Computed values

YMgGe [I4/mmm]
functional: r2SCAN meta-GGA
bare plasma frequency ω_pl: 2.98 eV
root mean square (RMS) electron velocity on the Fermi surface: 4.63 ×10⁵ m/s
ρ_0λ product: 27.1 ×10⁻¹⁶ Ω m²
minimum unscreened plasma frequency: 2.09 eV
max. plasma freq.: 3.33 eV
ρ_0λ along the best axis: 22.1 ×10⁻¹⁶ Ω m²

Y2Mg2In [R-3m]
functional: r2SCAN meta-GGA
bare plasma frequency ω_pl: 3.63 eV
root mean square (RMS) electron velocity on the Fermi surface: 3.89 ×10⁵ m/s
ρ_0λ product: 15.7 ×10⁻¹⁶ Ω m²
minimum unscreened plasma frequency: 3.49 eV
max. plasma freq.: 3.89 eV
ρ_0λ along the best axis: 13.6 ×10⁻¹⁶ Ω m²

monoclinic Au2CaSn3 [C2/m]
functional: r2SCAN meta-GGA
bare plasma frequency ω_pl: 4.40 eV
root mean square (RMS) electron velocity on the Fermi surface: 6.97 ×10⁵ m/s
ρ_0λ product: 18.8 ×10⁻¹⁶ Ω m²
minimum unscreened plasma frequency: 3.56 eV
max. plasma freq.: 5.23 eV
ρ_0λ along the best axis: 13.7 ×10⁻¹⁶ Ω m²

Zr3Au2Zn4 [C2/m]
functional: r2SCAN meta-GGA
bare plasma frequency ω_pl: 3.90 eV
root mean square (RMS) electron velocity on the Fermi surface: 4.19 ×10⁵ m/s
ρ_0λ product: 14.5 ×10⁻¹⁶ Ω m²
minimum unscreened plasma frequency: 3.17 eV
max. plasma freq.: 5.03 eV
ρ_0λ along the best axis: 8.99 ×10⁻¹⁶ Ω m²